Co3Ag2PdSb6 (R-3) by r2SCAN → volume of the unit cell (hexagonal axes, Z = 3) 700.5 Å³
beta1-K2ThF6 by r2SCAN0 → volume of the unit cell 140.8 Å³, number of formula units Z 1
TaWSe3S (Pm) by rVV10 → volume of the unit cell 127.7 Å³, number of formula units Z 1, volume per atom 21.29 Å³
Heusler UNi2In by SevenNet-0 (machine-learned potential) → volume of the unit cell 271.9 Å³, number of formula units Z 4
chromium monoselenide (CrSe) (P42/mmc) by r2SCAN+rVV10 → volume of the unit cell (Z = 2) 93.92 Å³, volume per atom 23.48 Å³
Ga2PSb (P-4m2) by revTPSS → volume of the unit cell 96.99 Å³, number of formula units Z 1, volume per atom 24.25 Å³
NbS (P-6m2) by PET-OMat-S (machine-learned potential) → volume of the unit cell (Z = 1) 31.70 Å³
zinc-blende InP (F-43m) by SevenNet-l3i5 (machine-learned potential) → volume of the unit cell 211.2 Å³, number of atoms in the cell 8